First-principles data

orthorhombic MgHfZnGa (Pmmm); AM05; cell volume V: 68.28 Å³; number of atoms in the cell: 4; volume per atom: 17.07 Å³
monoclinic Ge3Si3N8 (Pm); PET-OMat-S+D3(BJ) (machine-learned potential); unit cell volume: 160.1 Å³; number of atoms in the cell: 14
Sm16IrZn7Sb32 (I-42m); r2SCAN+rVV10; volume of the unit cell (Z = 2): 2971 Å³
orthorhombic BaCdSe2 (Pnma); r2SCAN+rVV10; volume of the conventional unit cell (Z = 4): 472.8 Å³
rhombohedral Zn7MnHf8F48 (R-3); PBE0; unit cell volume (hexagonal axes, Z = 3): 3147 Å³
FeCr2S4 (C2/m); MACE-MPA-0 (machine-learned potential); cell volume: 207.0 Å³; number of atoms in the cell: 14
tetragonal BaAg2Al2 (P4/nmm); PET-OMat-S (machine-learned potential); unit cell volume: 240.6 Å³; number of atoms in the cell: 10; volume per atom: 24.06 Å³
tetragonal HgZn3Se4 (I-42m); r2SCAN+rVV10; unit cell volume: 382.1 Å³; number of atoms in the cell: 16
orthorhombic KLiY2Te4 (Cmcm); r2SCAN+rVV10; volume of the unit cell: 1018 Å³; number of formula units Z: 4
tetragonal CuFeSe2 (P-42m); r²SCAN; volume of the conventional unit cell: 166.6 Å³; number of atoms in the cell: 8
orthorhombic Sr2SiS4 (Pnma); r²SCAN; volume of the unit cell (Z = 4): 786.8 Å³
orthorhombic LiAuTe (Cmcm); GGA-PBEsol (remark: doubtful); unit-cell volume (Z = 4): 273.4 Å³
rhombohedral WTi5 (R32); r²SCAN; volume of the conventional unit cell (hexagonal axes, 18 atoms): 304.5 Å³; volume per atom: 16.91 Å³
orthorhombic Ba5SrZrO8 (Immm); rigid-ion Morse (force field); unit cell volume: 615.3 Å³; number of formula units Z: 2
tetragonal Nb2Se5 (I4/mmm); GGA-PBEsol; unit-cell volume: 546.3 Å³; number of atoms in the cell: 14; volume per atom: 39.02 Å³
rhombohedral CsK3LaBi3S8 (R32); r²SCAN; volume of the unit cell (hexagonal axes, Z = 3): 1405 Å³
Pd3Pt2Ni3 (R3m); r²SCAN; unit-cell volume (hexagonal axes, Z = 3): 329.8 Å³
triclinic HgSeO2F (P-1); r²SCAN; unit cell volume: 206.8 Å³; number of formula units Z: 2
orthorhombic CsRbMgBr2Cl2 (Pnma); r²SCAN; cell volume: 983.1 Å³; number of atoms in the cell: 28; volume per atom: 35.11 Å³
rhombohedral Li4CaAs2 (R-3m); GGA-PBEsol; volume of the conventional unit cell (hexagonal axes): 368.7 Å³; number of formula units Z: 3
orthorhombic SrCa3Cu (Cmcm); r²SCAN; unit cell volume: 744.8 Å³; number of atoms in the cell: 20
rhombohedral Rb3Dy3HfSe8 (R-3m); r2SCAN+rVV10; cell volume (hexagonal axes, 45 atoms): 1393 Å³
hexagonal Sc2InGaO6 (P-6m2); TPSS; unit cell volume: 122.4 Å³; number of formula units Z: 1; volume per atom: 12.24 Å³
monoclinic Sr2TeSeV4O16 (C2/m); SCAN+rVV10 (remark: doubtful: the cell may not be fully relaxed); unit cell volume (Z = 2): 710.3 Å³; volume per atom: 14.80 Å³
tetragonal Sc2HfAg (P4/mmm); OFR2; volume of the conventional unit cell (4 atoms): 84.03 Å³
YRhCuSi2 (I-4m2); GGA-PBEsol; unit-cell volume (10 atoms): 157.0 Å³; volume per atom: 15.70 Å³
Zr8FeCoZn2 (I4/mmm); PET-OMat-S (machine-learned potential); unit cell volume: 465.8 Å³; number of atoms in the cell: 24
orthorhombic Cr3Pt13 (Amm2); PET-OMat-S (machine-learned potential) (remark: not the ground state); cell volume V: 482.7 Å³; number of formula units Z: 2
C8H8CuF6N4Sb (P-1); r2SCAN+rVV10; unit cell volume: 623.8 Å³; number of atoms in the cell: 56
cubic Cs2HfBr6; HSE; unit cell volume (36 atoms): 1375 Å³
NbW3Si4 (Pmm2); GGA-PBEsol; unit cell volume: 119.6 Å³; number of formula units Z: 1
rhombohedral CdAl4 (R-3m); SevenNet-l3i5 (machine-learned potential); conventional cell volume (hexagonal axes): 275.3 Å³; number of atoms in the cell: 15